HSE06+SOC predicts that holes in Al3LuC3 in P6_3/mmc has a Seebeck coefficient (1e+18 cm⁻³ doping, 600 K) of 495 μV/K, a Seebeck coefficient (1e+19 cm⁻³ doping, 600 K) of 303 μV/K and a Seebeck coefficient (1e+20 cm⁻³ doping, 600 K) of 128 μV/K.